DFT results

## Ru6Al (R-3)
PET-OMat-S (machine-learned potential) results
volume of the conventional unit cell (hexagonal axes, 21 atoms): 301.4 Å³

## monoclinic TiZn2Si (C2/m)
HSE12+SOC results
unit-cell volume: 113.2 Å³
number of formula units Z: 2

## orthorhombic CdPb2S3 (Immm)
HSE results
conventional cell volume (Z = 2): 293.9 Å³

## trigonal VSnSe4 (P-3m1)
PBE+D3(BJ) results
volume of the conventional unit cell (6 atoms): 134.1 Å³